Calculated properties

PET-OMat-S (machine-learned potential) gives Ni₅AuZn₆ (Pmmm, #47) a unit-cell volume (12 atoms) of 152.5 Å³. PET-OMAD-S (machine-learned potential) gives MgSbS₂I (C2/m, #12) a unit cell volume (Z = 4) of 486.5 Å³.